Computed values

DFT-r2SCAN predicts that Ag3Al (space group No. 225) has a net magnetic moment of 0.00 μB per atom.
DFT-r2SCAN gives Ti3V3Sn2 (space group No. 155) a net magnetic moment of 0.00 μB per atom.
revPBE predicts that CdCo3O4 (space group No. 156) has a net magnetic moment of 1.12 μB per atom.
DFT-r2SCAN gives Ca2IrSi2 (space group No. 12) a net magnetic moment of 0.00 μB per atom.
DFT-r2SCAN predicts that PbNb2O6 (space group No. 162) has a net magnetic moment of 0.00 μB per atom.
DFT-r2SCAN gives Ba3ScSe4F (space group I4/mcm) a net magnetic moment of 0.00 μB per atom.
rev-vdW-DF2 gives DySI (space group No. 59) (remark: 4f moments left out) a net magnetic moment of 0.00 μB per atom.
DFT-r2SCAN predicts that NaAuPb (space group No. 216) has a net magnetic moment of 0.00 μB per atom.
r2SCAN+rVV10 gives Li2TcBr6 (space group No. 12) a net magnetic moment of 0.00 μB per atom.
DFT-r2SCAN gives kieserite-type ZnSeO4·H2O a net magnetic moment of 0.00 μB per atom.
DFT-r2SCAN gives GaSi2As (space group No. 156) a net magnetic moment of 0.00 μB per atom.
DFT-r2SCAN predicts that monazite-type NdVO4 (remark: 4f moments left out) has a net magnetic moment of 0.00 μB per atom.
DFT-PBE gives Y3Al (space group No. 221) a net magnetic moment of 0.00 μB per atom.
r2SCAN+rVV10 predicts that ZnIn2Cl4 (space group Pnma) has a net magnetic moment of 0.00 μB per atom.
DFT-PBE predicts that rock-salt NaF has a net magnetic moment of 0.00 μB per atom.
r2SCAN+rVV10 gives RaGe2Br6 (space group No. 155) a net magnetic moment of 0.00 μB per atom.